formula	symmetry	system	method	r2SCAN phonon thermal conductivity κph in the direction of best heat conduction at 300 K [W/mK]	average LTC at 300 K excluding isotope scattering, from r2SCAN Boltzmann transport calculations [W/mK]	τ_4ph⁻¹/τ_tot⁻¹ for heat-carrying modes (r2SCAN-BTE, T = 300 K) [%]	r2SCAN BTE mean free path Λ50 at 50% thermal conductivity accumulation at 300 K [nm]	lattice thermal conductivity along the a axis at 300 K from the Boltzmann transport equation with r2SCAN [W/mK]	κph(300 K) parallel to b from the Peierls–Boltzmann equation at the r²SCAN level [W/mK]
Sr-gehlenite (Sr2Al2SiO7)	Cmm2	temperature: 300	DFT (r2SCAN)	4.14	3.93	11.2	41.2	4.14	4.13